Simulation summary

| Formula | Space group | System | Method | Mean phonon thermal conductivity κ_ph at room temperature from the Peierls-Boltzmann equation with a learned interatomic potential [W/(m K)] | Lattice thermal conductivity along the most conductive direction at room temperature from the Boltzmann transport equation with a machine-learned potential [W/(m K)] | κ_L along the lowest-κ direction at room temperature (MLIP, BTE) [W/(m K)] | Anisotropy factor κ_lat(max)/κ_lat(min) at room temperature from the BTE with MLIP force constants | Isotropic average of κ_l at room temperature in the absence of isotopic disorder (MLFF-based Boltzmann transport calculation) [W/(m K)] | MLIP-BTE average phonon linewidth normalized by frequency at room temperature [%] |
|---|---|---|---|---|---|---|---|---|---|
| Ba2 Mg1 O6 W1 | #225 | temperature: 300 | Boltzmann equation in PET-MAD, on a structure that the potential relaxed and DFT didn't | 8.40 | 8.40 | 8.40 | 1.00 | 8.51 | 1.38 |